DFT results

tungstenite (WS2) (P6_3/mmc), As at an interstitial site by r2SCAN+rVV10 with HSE06 band edges -> E_rel (h⁺ capture at q = 0) 0.04 eV, PL FWHM (300 K, hole capture, initial charge 0) 0.11 eV
SrMg6Si2 (P4/mmm) by r2SCAN -> ρλ product along the least favorable axis 20.5 ×10⁻¹⁶ Ω m²
Ca(SH)Br (P6_3mc) by HSE06 -> calculated smallest direct gap 5.33 eV, calculated band gap in the presence of spin-orbit coupling 5.27 eV
Hf3TiC4 (Pm-3m) by PBEsol+DMFT at 600 K with a fixed double counting -> DMFT magnetic-ion character of the band-edge states (lesser of the two edge values, 0 if there is no gap or a broad band defines it) 0.00 %
Zn(0001) coating on MoN(0001) by r2SCAN+rVV10 -> interfacial cleavage energy 2.07 J m-2, equilibrium contact angle 0 deg, interface distance d_int 1.35 angstrom
α-NaCoO2 by r2SCAN+U -> electron Fröhlich coupling constant 1.30, electron polaron binding energy 93 meV, electron polaron effective mass 1.6 m_e, αh 2.07, binding energy E_pol of a hole polaron 150 meV, polaron effective mass mp* (holes) 4.9 m_e
HfZr2Rh (P4/mmm) by r2SCAN -> lowest ω_opt(Γ) (< 0 if imaginary) 105.3 cm⁻¹
Sr2MgAl (Fm-3m) by r2SCAN -> mean Sr Bader volume 23.2 Å³, mean Mg Bader volume 36.0 Å³, mean Al Bader volume 50.6 Å³
Cu2O (Imma) by r2SCAN -> frequency-pressure slope of the highest phonon mode -1.0 cm-1/GPa, Grueneisen coefficient of the highest-lying vibrational mode -0.05, lowest Grüneisen parameter among modes from 50 cm-1 upward -2.8, elastic bulk modulus 35 GPa [measured: Cu2O (cuprite, Pn-3m): bulk modulus = 110 GPa (low-temperature limit)]
C18H12O14Yb2 (P-1) by r2SCAN+rVV10 -> elastic stiffness constant C11 54.6 GPa, elastic stiffness constant C12 29.2 GPa, elastic stiffness constant C13 29.9 GPa, elastic stiffness constant C22 57.7 GPa, elastic stiffness constant C23 25.8 GPa, elastic stiffness constant C33 99.3 GPa
ScTi3Rh12 (P4/mmm) by r2SCAN -> avg. Bader charge (Sc) 1.60 e, avg. Bader charge (Ti) 1.56 e, avg. Bader charge (Rh) -0.52 e
Ir2Te3 (R-3c) by r2SCAN -> threshold photon energy ħω_ib for interband absorption 0.32 eV, solar absorptance of an opaque sample 51 %, fraction of daylight transmitted by a 10-nm-thick film 23 %, width of the photon-energy range with hyperbolic dispersion 0.00 eV, mean ε2 over 800–2500 nm (interband only, no Drude term) 15
Ba2Ag3P4 (Ibam) by r2SCAN -> electronic DOS at the Fermi energy 0.26 per eV per atom
Bi2O2(BO3) (Cmc2_1) by r2SCAN -> shear modulus 45 GPa, Young's modulus 114 GPa
MgZn4Se4Te (Imm2) by r2SCAN -> calculated band gap 1.73 eV
IrCo2 (P-3m1), (0001) plane strained biaxially by +2.4% by LDA -> mean density of states in a window of roughly ±0.4 eV centred on EF 1.378 states/eV per atom, largest local spin magnetic moment μ_spin 1.526 μ_B
FeS2O6 (P-1) by r2SCAN+U and HSE06 -> highest polar LO phonon frequency 1282 cm⁻¹
LaIrAs (I4_1md) by derived from VASP (revTPSS) and from the RPA on formation and cohesion (on r2SCAN's orbitals) -> abs(ΔEf(RPA) − ΔEf(DFT)) 0.05 eV/atom
Nb6RuPd (Pm-3) by r2SCAN -> imaginary part of the dielectric constant due to interband transitions at 0.5 eV 107, imaginary part of the dielectric constant due to interband transitions at 0.75 eV 79, imaginary part of the dielectric constant due to interband transitions at 1 eV 67, imaginary part of the dielectric constant due to interband transitions at 1.25 eV 65, imaginary part of the dielectric constant due to interband transitions at 1.5 eV 51, imaginary part of the dielectric constant due to interband transitions at 2 eV 35
Fe2MnGa (P4/mmm), (111) surface, ending in Fe2MnGa over Fe2MnGa by r2SCAN -> local magnetic moment of the topmost Mn atoms 3.70 μ_B, local magnetic moment of the topmost Fe atoms 2.83 μ_B
Y3RhIr2Zn2Sn (Amm2) by r2SCAN -> imaginary part of the dielectric constant due to interband transitions at 0.5 eV 94, imaginary part of the dielectric constant due to interband transitions at 0.75 eV 62, imaginary part of the dielectric constant due to interband transitions at 1 eV 36, imaginary part of the dielectric constant due to interband transitions at 1.25 eV 29, imaginary part of the dielectric constant due to interband transitions at 1.5 eV 28, imaginary part of the dielectric constant due to interband transitions at 2 eV 16
CaYCuTe3 (P2_1/m), 300 K by r2SCAN+rVV10 -> median free path of the heat carriers 34 nm, median group velocity vg of the heat carriers 1.9 km s⁻¹, τ_median of heat-conducting phonons 19 ps
Sr2Bi2O5 (Pnma) by optB86b-vdW -> ΔHf -2.12 eV/atom
K2Sc6S9 (P-31m) by r2SCAN -> shear modulus 33 GPa, Young's modulus 82 GPa